Computed values

compound  space group  system  functional  remark  result
Mg3ZnSeSTe2  Pm  2 + 2 superlattice  HSE06  -  average electron effective mass 0.22 m_e
RbNaLi2S2  P4mm  -  PET-OMat-S (machine-learned potential)  -  enthalpy of formation -1.19 eV atom⁻¹
Au3In  P63/mmc  -  r2SCAN  -  interband ε_2 at 0.5 eV 25; interband ε_2 at 0.75 eV 7.3; interband ε_2 at 1 eV 3.2; interband ε_2 at 1.25 eV 2.2; interband ε_2 at 1.5 eV 2.4; interband ε_2 at 2 eV 10
amorphous SiO2/largely crystalline HfO2 with an oxide layer of 50% Sc and 50% Te  -  -  r2SCAN  a learned potential made the glass  ΔV_T -0.511 V; increase in stack thickness 2.896 Å; relative energy per cation (crystalline oxide = 0) -0.095 eV
y-Y2Si2O7  -  electrons  HSE06 with spin–orbit coupling  -  maximum PF/τ at 300 K 2.8 ×10¹⁰ W/(m K² s); maximum PF/τ at 600 K 7.8 ×10¹⁰ W/(m K² s); maximum PF/τ at 900 K 13 ×10¹⁰ W/(m K² s)
Hf2Ni2AlSb  I-42d  holes  HSE06 with spin–orbit coupling  -  Seebeck coefficient at 600 K and a carrier concentration of 1e+18 cm⁻³ 333 μV/K; Seebeck coefficient at 600 K and a carrier concentration of 1e+19 cm⁻³ 521 μV/K; Seebeck coefficient at 600 K and a carrier concentration of 1e+20 cm⁻³ 332 μV/K; Seebeck coefficient at 600 K and a carrier concentration of 1e+21 cm⁻³ 152 μV/K
tetragonal FeCr2O4  -  -  r2SCAN+U  -  avg. Bader vol. (Fe) 11.4 Å^3; avg. Bader vol. (Cr) 7.7 Å^3; avg. Bader vol. (O) 11.8 Å^3
Rb2AcNp2O7  P21  -  r2SCAN+U  -  4p-projected electron count per Rb site in the occupied bands 5.9; occupied Rb 4p band centre relative to the VBM -10.94 eV; 6d-projected electron count per Ac site in the occupied bands 1.0; occupied Ac 6d band centre relative to the VBM -3.82 eV; 5f-projected electron count per Ac site in the occupied bands 0.4; occupied Ac 5f band centre relative to the VBM -3.22 eV
Co on SiGe(110)  -  -  r2SCAN  -  interfacial energy σ 1.00 J/m^2
Mg3BiSb  P21/m  at 300 K  r2SCAN+rVV10  -  median phonon MFP for thermal transport 67 nm; median group speed of heat-conducting phonon modes 1.7 km/s; median lifetime of heat-carrying phonons 35 ps
PtSe2/WTeS van der Waals heterostructure  -  -  r2SCAN+rVV10 with HSE06 band edges  -  conduction band offset (PtSe2 relative to WTeS) 0.262 eV
HfZr3N  Pm-3m  -  vdW-DF3-opt1  -  DOS within ~0.4 eV of E_F 0.831 states/eV per atom
CdZn4Te4Se  Imm2  H_i defect  r2SCAN+rVV10 with HSE06 band edges  -  (+1/-1) transition level above the valence band 1.03 eV; (+1/-1) transition level below the conduction band 1.00 eV
SrZn3Al2  P6/mmm  -  r2SCAN  -  ε′(633 nm) -14; ε″(633 nm) 28
interface of YScO3 with K0.5Na0.5Ta0.75Sb0.25O3, pseudomorphic on GdScO3(001)  -  -  a dielectric-dependent hybrid with spin–orbit coupling  this method failed a lab check: barrier for electrons  conduction band offset (K0.5Na0.5Ta0.75Sb0.25O3 relative to YScO3) -2.796 eV
GaP(110)/hexagonal CuAlO2(10-10) interface  -  -  r2SCAN+rVV10 with HSE06 band edges  -  valence band offset (GaP relative to CuAlO2) 0.82 eV; conduction band offset (GaP relative to CuAlO2) -0.47 eV
TiHfS4  P-6m2  -  HSE06+D3(BJ)  -  calculated E_gap 0.30 eV
Co2Pd9Au  P4/mmm  -  r2SCAN  -  electronic density of states at the Fermi level N(E_F) 0.92 per eV per atom
Hf2Ge  I4/mcm  Cd_Ge defect, 1 in 8  r2SCAN  -  DOS within ~0.4 eV of E_F 0.514 states/eV per atom
SnAsSe4  C2/m  -  r2SCAN+rVV10  -  volume-normalized absorption cross section of a small nanosphere in water (400–700 nm) 6.1 μm²/μm³; volume-normalized absorption cross section of a small nanosphere in water (700–1350 nm) 5.4 μm²/μm³
TeSe2  R-3m  -  r2SCAN+rVV10  -  tellurium electric field gradient (V_zz) 3.21 ×10²¹ V/m²; electric field gradient asymmetry η at the tellurium nucleus 0.00; selenium electric field gradient (V_zz) 2.33 ×10²¹ V/m²; electric field gradient asymmetry η at the selenium nucleus 0.00
La12Ir6In  Im-3  -  r2SCAN  -  interband ε_2 at 0.5 eV 60; interband ε_2 at 0.75 eV 54; interband ε_2 at 1 eV 44; interband ε_2 at 1.25 eV 35; interband ε_2 at 1.5 eV 27; interband ε_2 at 2 eV 17
SrV2F6  P-31m  -  r2SCAN+U and HSE06  -  ion-clamped dielectric constant 2.18; ionic contribution to the dielectric constant 3.02; refractive index 1.48; birefringence 0.039; below-bandgap Fresnel reflectance 0.037; optical polarizability 9.00 Å³ per formula unit
BaW2O6(TeO3)  Pnma  -  r2SCAN  -  5p-projected electron count per Ba site in the occupied bands 5.9; occupied Ba 5p band centre relative to the VBM -10.09 eV; 5d-projected electron count per W site in the occupied bands 3.1; occupied W 5d band centre relative to the VBM -4.14 eV; 5s-projected electron count per Te site in the occupied bands 1.4; occupied Te 5s band centre relative to the VBM -7.46 eV